formula & space group & functional & energy above hull [meV/atom] & cohesive energy [eV/atom] & states at Fermi level [per eV per atom] & unenhanced Sommerfeld coefficient [mJ/(mol K²)] & density [g/cm³] \\
\hline
Gd₆Co₂Al & Immm, no. 71 & DFT-r2SCAN & 9 & 4.27 & 0.58 & 12.42 & 7.80 \\